Simulation summary

| Crystal | Symmetry | Functional | Result |
|---|---|---|---|
| Ta-W-Al compound TaWAl₁₀ | P312 | EAM (force field) | shear modulus (Hill average) 18.96 GPa; Young's modulus (Hill average) 52.15 GPa; elastic constant C11 109.6 GPa; elastic constant C12 70.91 GPa; elastic constant C13 41.20 GPa; elastic constant C33 106.4 GPa |
| silver gold oxide (AgAu₂O₄) | I4₁/a | r²SCAN shifted to the HSE06 gap | calculated onset above band gap 0.34 eV; onset of direct absorption at 10 per μm 2.00 eV; direct absorption at 589 nm 35 per μm; efficiency of an ideal solar cell 0.5 μm thick by direct absorption 23.0 % |
| niobium tungsten boride (NbWB₃) | Cmcm | DFT (r2SCAN) | states at the Fermi level per eV per atom of its element (Nb 4d) 0.54; states at the Fermi level per eV per atom of its element (W 5d) 0.69; states at the Fermi level per eV per atom of its element (B 2p) 0.080 |
| GaCr4Te8 | F-43m | r²SCAN+rVV10 | energy of formation -0.42 eV/atom |
| CsAs₄N₃O₆ | P6/mmm | r²SCAN+rVV10 | mean electron mass 0.42 m_e |
| ScVPt2Sn2 | Pmn21 | hybrid DFT (HSE06) | electronic permittivity 32.4; refractive index 5.69; birefringence 0.499; reflectance below the gap 0.492; electronic polarisability 26.5 Å³ per formula unit |
| Mn-Fe-Co compound Mn₆Fe₂Co | Immm | MEAM (force field) | bulk modulus 151 GPa |
| cerium molybdenum fluoride (CeMoF₆) | P312 | r²SCAN+U | energy of formation -3.56 eV/atom |